DFT results

r2SCAN meta-GGA gives Eu₂GeO₄(CO₃) (space group #2) a m_e* of 36.00 m₀.
r²SCAN shifted to the HSE06 gap gives CsPu₂O₈ (space group #1) a theoretical blueshift of the absorption onset from the bandgap of 0.00 eV, a photon energy at which the direct absorption coefficient reaches 10 μm⁻¹ of 2.36 eV, an optical absorption coefficient for vertical transitions at a wavelength of 589 nm of 0.00 per μm and an ideal solar conversion efficiency of a 0.5 micron thick PV cell without phonon-assisted absorption of 14.6 %.
r2SCAN meta-GGA predicts that CaRh2IrC (space group P4/mmm) has a Drude plasma energy ħΩ_p of 4.28 eV, a Fermi velocity v_F (rms) of 3.79 ×10⁵ m/s, a resistivity–mean free path product (ρλ) of 11.2 ×10⁻¹⁶ Ω m², a minimum plasma energy ħω_p of 4.12 eV, a maximum plasma energy ħω_p of 4.35 eV and a ρλ product along the best axis of 11.2 ×10⁻¹⁶ Ω m².
DFT-LDA predicts that the Ag₂MnCr₂S₆(010) surface (space group #12) (5.1 Å film) (remark: doubtful: it includes the strain energy of another functional's geometry) has a surface energy of 0.83 J/m2.
HSE06 hybrid DFT predicts that delafossite copper aluminum dioxide (space group #166) (temperature: 300) has a lattice thermal conductivity along the c axis at room temperature (BTE, HSE06) of 76.04 W/(m·K). Measurements on it find a thermal conductivity of 3.5 W/(m K) (delafossite, 298 K).
r2SCAN meta-GGA predicts that Na2Si2O5 (space group Pbcn) has a Na root mean square displacement (1D RMSD) at 0 K of 0.064 Å, a Si root mean square displacement (1D RMSD) at 0 K of 0.043 Å and an O root mean square displacement (1D RMSD) at 0 K of 0.062 Å.
r2SCAN meta-GGA predicts that La₃ZnSi₃ (space group #44) has a max. atomic-sphere spin moment m_s of 0.20 Bohr magnetons.
DFT (PBEsol) gives iron monosilicide (space group #221) (+1.5% biaxial strain in the (111) plane, other dimensions held) (remark: doubtful: the k-mesh, or the interpolation on it, may be too coarse) an electronic density of states near the Fermi level (within about 0.2 eV) of 0.358 states/eV per atom and a mean Fermi speed of 1.659 10⁵ m/s.
r²SCAN + SOC gives electrons as charge carriers in lonsdaleite germanium (remark: The undoped crystal's own electrons and holes change the coefficient by 10 μV/K or more up to 10¹⁸ per cm³ at 300 K, up to 10¹⁹ at 600 K and up to 10¹⁹ at 900 K, and the second set's often at heavier doping and lower temperature too. Those values hang on the gap, and on giving electrons and holes the same relaxation time. r2SCAN can close a real gap. HSE06 gives these bands a gap of 0.29 eV) a S at carrier concentration 1e+18 cm⁻³ and T = 300 K of -114 μV K⁻¹, a S at carrier concentration 1e+19 cm⁻³ and T = 300 K of -106 μV K⁻¹, a S at carrier concentration 1e+20 cm⁻³ and T = 300 K of -94 μV K⁻¹ and a S at carrier concentration 1e+21 cm⁻³ and T = 300 K of -37 μV K⁻¹.
r²SCAN+U, at the ground state's structure predicts that NaGdSi₂N₄ (space group #82) has an estimated energy of the trivalent cerium 5d state below the bottom of the conduction band of 0.58 eV.
HSE06 hybrid DFT gives the (001) surface of Ni3Sn(PO4)4 (space group Pm) (ending in O over P, O, 2 O, Ni, Ni, 2 O, O, P, O, O, P, O, 2 O and Sn, from the bulk band edges) (remark: The electron affinity lies outside the usual range, so it may be wrong) a surface IP of 9.16 eV.
MACE-MPA-0 (machine-learned potential) gives TiAg₃Te₄ (space group #215) a heat of formation of -0.34 eV atom⁻¹.
HSE06 hybrid DFT predicts that the Ag₂In₂Se₃S(001) surface (space group #5) (top layer Ag, then Se, from the bulk band edges) has a surface IP of 5.98 eV.
HSE06 hybrid DFT gives Bᵢ migration in wurtzite zinc monoxide (space group #186) (q=+3) a migration energy in the (0 0 1) plane of 1.22 eV.
r²SCAN+U gives Y₂FeCrO₆ (space group #14) (at 300 K) a median mean free path of heat-carrying phonons of 56 nm, a median group velocity v_g of the heat carriers of 3.7 km/s and a median relaxation time τ of the heat carriers of 12 ps.
r²SCAN+rVV10 gives K₂TcI₂Br₄ (space group #12) a n(K 3p) per atom summed over filled states of 6.0, a centre of gravity of the occupied K 3p states with respect to the top of the valence band of -12.51 eV, a n(Tc 4d) per atom summed over filled states of 5.4, a centre of gravity of the occupied Tc 4d states with respect to the top of the valence band of -2.64 eV, a n(I 5p) per atom summed over filled states of 5.4 and a centre of gravity of the occupied I 5p states with respect to the top of the valence band of -1.12 eV.